Simulation summary

- Au2Sb [Fm-3m]: AM05 volume of the conventional unit cell (12 atoms) 273.4 Å³, volume per atom 22.79 Å³